First-principles data

At the PBEsol level, Heusler NbRu₂Al shows a lowest ω_opt(Γ) (< 0 if imaginary) of 203.3 1/cm, an average linear CTE at 300 K of 6.091 ppm/K, a macroscopic Grüneisen parameter at 300 K of 1.749, a C_P(T = 300 K) of 91.36 J/(mol K) and an entropy S at T = 298.15 K of 103.20 J/(mol K).

At the PBEsol, quasi-harmonic to first order, at constant pressure, with the electrons' part, if any level, CaYO₂(NO₂) (#35) shows a constant-pressure heat capacity at 300 K calculated with PBEsol of 135.1 J/(mol K).